Calculated properties

tetragonal Y₂Cu₃AuAl₄ (P4̄m2) by r2SCAN => G-modulus 46.6 GPa, Young's modulus (Y) 121 GPa, Poisson's ratio (μ) 0.30, density ρ 6.34 g cm⁻³, incompressibility K 103 GPa, A^U 0.25
MnV2S4 (C2/m) by r2SCAN => G-modulus 48.1 GPa, Young's modulus (Y) 119 GPa, Poisson's ratio (μ) 0.24, density ρ 3.90 g cm⁻³, incompressibility K 73.7 GPa, A^U 0.27